Computed values

| Formula | Space group | Case | Functional | Volume that one added C atom takes up [Å³] | Change of the cell's net moment with one C atom added [μB] |
|---|---|---|---|---|---|
| Cu5Mg | R32, #155 | interstitial C atom | r2SCAN meta-GGA | 8.8 | 0.00 |